Simulation summary

Formula & Space group & Functional & Result \\
\hline
InSbS2 & R-3m, no. 166 & r2SCAN+rVV10 & D(EF) with spin-orbit interaction 0.15 per eV per atom \\
LaYBiO2 & I4mm, no. 107 & r2SCAN & D(EF) with spin-orbit interaction 0.15 per eV per atom \\
La6IrZn5 & Cmmm, no. 65 & r2SCAN & D(EF) with spin-orbit interaction 0.73 per eV per atom; cohesive energy with SOC 3.48 eV atom⁻¹ \\
K2Fe4Cm2O11 & Cmmm, no. 65 & r2SCAN+U & D(EF) with spin-orbit interaction 0.15 per eV per atom \\